First-principles data

| formula | symmetry | method | volume-specific absorption cross-section σ_abs/V of a small sphere in H₂O (400–700 nm) [μm²/μm³] | volume-specific absorption cross-section σ_abs/V of a small sphere in H₂O (700–1350 nm) [μm²/μm³] |
|---|---|---|---|---|
| Sc-Au-Al compound Sc5AuAl4 | P4/mmm, No. 123 | r2SCAN meta-GGA | 16 | 4.4 |